Simulation summary

crystal  functional  remark  n(1550 nm)
a-Si$_{18}$S$_{51}$Se$_{31}$  r2SCAN with HSE06's shift  a learned potential made the glass  2.044